{"formula": "hexagonal MnBaO3", "sg": "P6_3mc, no. 186", "xc": "RPBE", "conventional cell volume [Å³]": 145.7, "number of atoms in the cell": 10}
{"formula": "tetragonal ZnBeCo4Mn2", "sg": "P4/mmm, no. 123", "xc": "r2SCAN", "conventional cell volume [Å³]": 87.52, "number of formula units Z": 1}
{"formula": "hexagonal SnInMg6", "sg": "P-6m2, no. 187", "xc": "r2SCAN", "conventional cell volume [Å³]": 177.6, "number of atoms in the cell": 8}
{"formula": "hexagonal In2NiIrMg4", "sg": "P-6m2, no. 187", "xc": "r2SCAN", "conventional cell volume (Z = 1) [Å³]": 151.2}